Simulation summary

r2SCAN meta-GGA predicts that the magnesium-nitrogen pair (Mg(Zr)–N(O)) in m-zirconia has a lowest energy found relative to the nearest pair (charge -3, 3.88 Å apart) of -0.34 eV, a lowest energy found relative to the nearest pair (charge -3, 4.05 Å apart) of -0.28 eV, a lowest energy found relative to the nearest pair (charge -3, 4.27 Å apart) of -0.34 eV, a lowest energy found relative to the nearest pair (charge -3, 4.4 Å apart) of -0.38 eV, a lowest energy found relative to the nearest pair (charge -3, 4.47 Å apart) of -0.32 eV and a lowest energy found relative to the nearest pair (charge -3, 4.52 Å apart) of -0.27 eV.

r2SCAN meta-GGA predicts that the arsenic-copper pair (As(Ga)–Cu(Ga)) in GaAs (gallium arsenide) has a lowest energy found relative to the nearest pair (charge 0, 5.67 Å apart) of 0.41 eV.

r2SCAN meta-GGA predicts that the magnesium-magnesium pair (Mg(Ga)–Mg(Ga)) in GaP (gallium phosphide) has a lowest energy found relative to the nearest pair (charge -2, 5.45 Å apart) of -0.12 eV.

r2SCAN meta-GGA predicts that the carbon-lanthanum pair (C(O)–La(Hf)) in monoclinic hafnium oxide (P21/c, No. 14) has a lowest energy found relative to the nearest pair (charge -3, 3.84 Å apart) of -0.67 eV, a lowest energy found relative to the nearest pair (charge -3, 4.02 Å apart) of -0.48 eV, a lowest energy found relative to the nearest pair (charge -3, 4.24 Å apart) of -0.43 eV, a lowest energy found relative to the nearest pair (charge -3, 4.36 Å apart) of -0.48 eV, a lowest energy found relative to the nearest pair (charge -3, 4.45 Å apart) of -0.40 eV and a lowest energy found relative to the nearest pair (charge -3, 4.49 Å apart) of -0.24 eV.